Computed values

intermetallic Mn<sub>2</sub>Fe<sub>3</sub>Al<sub>4</sub> (space group P-3m1, trigonal) was studied in DFT-r2SCAN, where its formation enthalpy equals -0.2 eV per atom. BaMgO2 (space group P4/mmm) was studied in DFT-r2SCAN, where its formation enthalpy equals -2.2 eV per atom. Within PET-OMat-S (machine-learned potential), Hf3Nb3Sn2 (space group R32) (1 + 1 superlattice) is found to have a formation enthalpy of -0.2 eV per atom. Within vdW-DF2, A15 niobium-germanium is found to have a formation enthalpy of -0.1 eV per atom. Within DFT-r2SCAN, ordered Zr<sub>0.2</sub>Ti<sub>0.8</sub>Rh (space group P4/mmm, tetragonal) is found to have a formation enthalpy of -0.8 eV per atom. intermetallic ScMnPd<sub>6</sub> (space group P4/mmm, tetragonal) was studied in PET-OMat-S (machine-learned potential), where its formation enthalpy equals -0.5 eV per atom. Within r2SCAN+U+rVV10, the rubidium mercury manganese bromide Rb<sub>3</sub>HgMn<sub>2</sub>Br<sub>9</sub> (space group P-3m1, trigonal) is found to have a formation enthalpy of -1.4 eV per atom. ordered GaP<sub>0.75</sub>Sb<sub>0.25</sub> (space group I-42m, tetragonal) was studied in DFT-HSE06, where its formation enthalpy equals -0.4 eV per atom. Within DFT-r2SCAN, Ti<sub>4</sub>AuSiN<sub>2</sub> (space group P-6m2, hexagonal) is found to have a formation enthalpy of -1.3 eV per atom. intermetallic Ti<sub>8</sub>Ru<sub>3</sub>Cu<sub>5</sub> (space group P4mm, tetragonal) was studied in DFT-PBEsol, where its formation enthalpy equals -0.2 eV per atom. intermetallic CaLi<sub>2</sub>Al (space group P6<sub>3</sub>/mmc, hexagonal) was studied in PET-OMAD-S (machine-learned potential), where its formation enthalpy equals 0.0 eV per atom. Within DFT-r2SCAN, the barium scandium indium nitride Ba<sub>3</sub>ScInN<sub>4</sub> (space group P2<sub>1</sub>/c, monoclinic) is found to have a formation enthalpy of -0.8 eV per atom. the lutetium scandium technetium carbide LuSc<sub>2</sub>TcC<sub>4</sub> (space group Immm, orthorhombic) was studied in DFT-r2SCAN, where its formation enthalpy equals -0.5 eV per atom. Within DFT-r2SCAN, RhSb<sub>2</sub>O<sub>6</sub> (space group P4<sub>2</sub>/mnm, tetragonal) is found to have a formation enthalpy of -1.3 eV per atom. Mg<sub>3</sub>Zn<sub>3</sub>S<sub>2</sub>TeSe<sub>3</sub> (space group Cm, monoclinic) was studied in DFT-HSE06, where its formation enthalpy equals -1.1 eV per atom. CsNaLi<sub>4</sub>AsP (space group Pmm2, orthorhombic) was studied in PET-MAD-S 1.6+D3(BJ) (machine-learned potential), where its formation enthalpy equals -0.6 eV per atom. CrO(PO<sub>4</sub>) (space group P-1, triclinic) was studied in r2SCAN+U, where its formation enthalpy equals -2.1 eV per atom. Within r2SCAN+rVV10, Zr<sub>7</sub>Se<sub>12</sub>S<sub>2</sub> (space group P-3, trigonal) is found to have a formation enthalpy of -1.5 eV per atom. V<sub>3</sub>O<sub>5</sub>F<sub>3</sub> (space group Cc, monoclinic) was studied in r2SCAN+U, where its formation enthalpy equals -2.6 eV per atom. Hf<sub>2</sub>Si<sub>2</sub>TeSe (space group P4mm, tetragonal) was studied in LDA+SOC (remark: doubtful: it includes the strain energy of another functional's geometry), where its formation enthalpy equals -0.9 eV per atom. Within r2SCAN+rVV10, AgPuH<sub>2</sub>Cl<sub>8</sub> (space group P-1, triclinic) is found to have a formation enthalpy of -1.2 eV per atom. the sodium thallium calcium chloride NaTlCaCl<sub>4</sub> (space group Imma, orthorhombic) was studied in r2SCAN+rVV10, where its formation enthalpy equals -2.1 eV per atom. ordered SnS<sub>0.2</sub>Se<sub>0.8</sub> (space group C2/m, monoclinic) was studied in DFT (LDA), where its formation enthalpy equals -0.4 eV per atom. Within r2SCAN+rVV10, the yttrium bismuth magnesium selenide YBiMgSe<sub>4</sub> (space group P2/m, monoclinic) is found to have a formation enthalpy of -1.3 eV per atom. Within DFT-r2SCAN, intermetallic Zr<sub>2</sub>TiGa<sub>2</sub> (space group Immm, orthorhombic) is found to have a formation enthalpy of -0.6 eV per atom. Within DFT-r2SCAN, intermetallic LaAg<sub>2</sub>Sn<sub>2</sub> (space group I4/mmm, tetragonal) is found to have a formation enthalpy of -0.5 eV per atom. PtZnAgSb (space group F-43m) was studied in DFT-r2SCAN, where its formation enthalpy equals 0.1 eV per atom. the niobium tungsten selenide NbW<sub>3</sub>Se<sub>8</sub> (space group Imm2, orthorhombic) was studied in r2SCAN+rVV10 (remark: doubtful: it includes the strain energy of another functional's geometry), where its formation enthalpy equals -0.7 eV per atom. CsPaCl6 (space group F-43m) was studied in r2SCAN+rVV10, where its formation enthalpy equals -2.3 eV per atom. Within DFT-r2SCAN, intermetallic Zr<sub>6</sub>Fe<sub>2</sub>Pd (space group Immm, orthorhombic) is found to have a formation enthalpy of -0.1 eV per atom. Within DFT (LDA), CsRbCu4V2S8 (space group Pm) (remark: doubtful: it includes the strain energy of another functional's geometry) is found to have a formation enthalpy of -0.9 eV per atom. antiferroelectric orthorhombic lead hafnate was studied in PBE+D3, where its formation enthalpy equals -2.6 eV per atom.